We ran RPBE on U₃Ge (1 1 1) (Pm3̄m, cubic) and found that its DFT (RPBE) adsorption energy for N* is -2.55 eV.
We ran RPBE on Zn₃Ba₂Si (1 1 1) (Fmmm, orthorhombic) and found that its DFT (RPBE) adsorption energy for N* is -0.08 eV.
We ran RPBE on the (101) surface of YCoAl (Pnma) and found that its DFT (RPBE) adsorption energy for N* is -1.30 eV.